Q: What does r2SCAN meta-GGA give for the (100) face of cubic Y3AlN (space group Pm-3m, No. 221) (remark: on the Y2N side of (100), with the saddle 0.03 eV below the gas)?
A: The barrier to splitting gaseous H2 in r2SCAN is 0 eV.